Simulation summary

At the rVV10 level, S₃Se₃Sn₂Zr [P3m1] shows a volume of the conventional unit cell of 226.9 Å³ and a number of formula units Z of 1.

At the r²SCAN+rVV10 level, As₄GeTe₄ [P3̄m1] shows a unit cell volume (9 atoms) of 237.5 Å³ and a volume per atom of 26.39 Å³.

According to PET-OMat-S (machine-learned potential), GeP₈Si₅ [Pm] has a unit cell volume of 297.6 Å³ and a number of atoms in the cell of 14.

According to MACE-MPA-0 (machine-learned potential), BCoFe [Fmmm] has a cell volume (24 atoms) of 212.7 Å³ and a volume per atom of 8.863 Å³.

According to DFT (r2SCAN), AuIrNb₃V₃ [R3] has a cell volume V (hexagonal axes, Z = 3) of 375.2 Å³.

At the r²SCAN+rVV10 level, ThCr2Si2-type As₂BaRu₂ shows a volume of the unit cell of 212.2 Å³ and a number of formula units Z of 2.

At the DFT (r2SCAN) level, Ta₂V₃W₆ [C2/m] shows a unit cell volume (Z = 2) of 342.5 Å³.

At the DFT (r2SCAN) level, K2Na2HgAs2 [R-3m] shows a volume of the conventional unit cell (hexagonal axes) of 701.8 Å³ and a number of formula units Z of 3.